DFT results

Na<sub>3</sub>HgF<sub>6</sub> in R3; r2SCAN; Hg atomic magnetic moment μ(Hg): 0.29 μ_B
ZrMnC in P-62m; r2SCAN; Zr atomic magnetic moment μ(Zr): -0.24 μ_B; Mn atomic magnetic moment μ(Mn): 2.86 μ_B
TaCo<sub>3</sub>Ga<sub>2</sub> in P-3m1; r2SCAN; Ta atomic magnetic moment μ(Ta): -0.16 μ_B
ScHf<sub>2</sub>P in Cmcm; r2SCAN; Sc atomic magnetic moment μ(Sc): 0.18 μ_B; Hf atomic magnetic moment μ(Hf): 0.09 μ_B